Calculated properties

Calculations on NpIn2RbBr6 [R3, no. 146] with r2SCAN+U yield an absolute local spin moment on Np including SOC of 3.65 μ_B and a total spin mag. moment incl. SO coupling of 3.88 μB per formula unit.

With r2SCAN+U, we obtain for Mn2Ca3O7 [Cmc2_1, no. 36] (T = 600 K) a third-order force as a percentage of the second-order force for classical thermal displacements of 20, a percentage contribution of four-phonon processes to the scattering of heat-carrying phonons of 15 and a coherence contribution to lattice thermal conductivity in percent of 36.

With DFT-r2SCAN, we obtain for RuCoY [Imma, no. 74] a density of electronic states at ε_F of 0.56 per eV per atom.

With r2SCAN+rVV10, we obtain for Mo11NbIn3BaS12 [Pm, no. 6] a heat of formation of -0.8 eV atom⁻¹.

With DFT-r2SCAN, we obtain for Sr2YPd4Ge3 [P-4m2] a V_zz(Sr) of 2.73 ×10²¹ V/m², an asymmetry parameter η of the Sr EFG tensor of 0.26, an absolute value of the nuclear quadrupole coupling constant of strontium of 20.1 MHz, a highest Sr NQR frequency of 3.34 MHz, a V_zz(Y) of 8.89 ×10²¹ V/m² and an asymmetry parameter η of the Y EFG tensor of 0.00.

Calculations on CaCu5Ga7 [Imm2] with DFT-r2SCAN yield a CIELAB lightness of 87, a CIELAB a* of -1, a b* of 2 and a C* value in CIELAB color space of 3.

With DFT-r2SCAN, we obtain for Al8Rh2Mn [Immm, no. 71] a per-atom electron population of the occupied Mn(3d) states of 6.0, an occupied Mn 3d band centre relative to E_F of -2.28 eV, a per-atom electron population of the occupied Rh(4d) states of 8.5, an occupied Rh 4d band centre relative to E_F of -3.50 eV, a per-atom electron population of the occupied Al(3p) states of 2.2 and an occupied Al 3p band centre relative to E_F of -4.32 eV.

With DFT-r2SCAN, we obtain for In5Te [Cmmm, no. 65] a density of electronic states at ε_F of 0.42 per eV per atom.

Calculations on InRu2W [Fm-3m, no. 225] with DFT-HSE06 yield a heat of formation of 0.1 eV atom⁻¹.

With SevenNet-0 (machine-learned potential), we obtain for Co5PtCu [I4mm] (remark: without LO-TO splitting) a highest optical phonon frequency at Γ of 260 cm^-1.

Calculations on AlGaN2 (010) (Pmc2_1) [wurtzite (10-10)] on 4H SiC (10-10) with r2SCAN+rVV10 with HSE06 band edges yield an E_v(film) - E_v(substrate) of -1.13 eV and an E_c(film) - E_c(substrate) of 0.116 eV.

With DFT-HSE06, we obtain for ordered In0.5Al0.5Bi [I-42d, no. 122] a calculated band gap in the presence of spin-orbit coupling of 0.00 eV.